r2SCAN+rVV10 run on β-mercuric iodide finished: calculated direct gap Eg,dir with spin-orbit coupling included = 2.01 eV; vs measured: HgI2 (red tetragonal, P42/nmc): band gap = 2.1 eV (300 K)
HSE06 run on Sr2ScNpO6 in P21/c finished: calculated smallest valence-to-conduction band separation at the same k-point = 3.02 eV
r2SCAN run on Ni7Co2La3 in R-3m finished: log-log slope of magnetic moment versus volume = 1.61, bulk modulus (K) = 117 GPa
r2SCAN run on TaRb3O4 in Pnma finished: vibrational Helmholtz energy A_vib at 50 K = 44 meV atom⁻¹, vibrational Helmholtz energy A_vib at 100 K = 38 meV atom⁻¹, vibrational Helmholtz energy A_vib at 200 K = 16 meV atom⁻¹, vibrational Helmholtz energy A_vib at 298 K = -15 meV atom⁻¹, vibrational Helmholtz energy A_vib at 600 K = -152 meV atom⁻¹, vibrational Helmholtz energy A_vib at 1000 K = -390 meV atom⁻¹
r2SCAN run on Y3Ag2Si3 in Cmcm finished: EFG Vzz (Ag) = -3.33 ×10²¹ V/m², asymmetry parameter of the electric field gradient at Ag = 0.17
HSE06 run on Zn6AgAu8, slab model of the (0001) surface, ca. 11 Å thick, in the ordered crystal's own setting, outermost Au sites occupied by Ni (remark: doubtful: the k-mesh, or the interpolation on it, may be too coarse) finished: work function = 4.44 eV
r2SCAN run on CuPt2Rh in P4/mmm finished: calculated VBM–CBM gap = 0.00 eV
r2SCAN+rVV10 run on amorphous Ta44Zr33Al23 oxide (remark: a learned potential made the glass; this method failed its lab check; its conductivities tend to be low) finished: Allen–Feldman thermal conductivity κAF at T = 100 K = 0.395 W/m-K, Allen–Feldman thermal conductivity κAF at T = 150 K = 0.553 W/m-K, Allen–Feldman thermal conductivity κAF at T = 200 K = 0.671 W/m-K, Allen–Feldman thermal conductivity κAF at T = 250 K = 0.758 W/m-K, Allen–Feldman thermal conductivity κAF at T = 400 K = 0.905 W/m-K, Allen–Feldman thermal conductivity κAF at T = 500 K = 0.953 W/m-K
r2SCAN run on Na3EuP2O8 in C2/m finished: a-axis electron effective mass = 13 m_0, electron effective mass along [010] = 30 m_0
r2SCAN+rVV10 shifted to the HSE06 gap run on germanium diselenide (GeSe2) in Ibam finished: n(0) = 2.47, high-frequency dielectric constant = 6.08, refractive index at 589 nm = 2.66, birefringence Δn at long wavelengths = 0.334, birefringence value (Δn) at λ = 589 nm = 0.351, direct-transition absorption onset at α = 1 × 10⁴ cm⁻¹ = 2.65 eV; vs measured: GeSe2 (phase not stated): refractive index = 2.83 (at 589 nm, middle principal value)
r2SCAN+rVV10 run on cesium monoantimonide (CsSb) in P212121 finished: calculated smallest valence-to-conduction band separation at the same k-point = 0.81 eV, calculated band gap with SOC = 0.77 eV; vs measured: band gap = 0.8 eV
r2SCAN + spin-orbit coupling run on Al2ScF9 in P-3m1, electrons as charge carriers (remark: The electrons are so heavy that they may hop rather than move in bands, which the calculation assumes) finished: S (600 K, doping 1e+18 cm⁻³) = -905 uV/K, S (600 K, doping 1e+19 cm⁻³) = -707 uV/K, S (600 K, doping 1e+20 cm⁻³) = -508 uV/K, S (600 K, doping 1e+21 cm⁻³) = -308 uV/K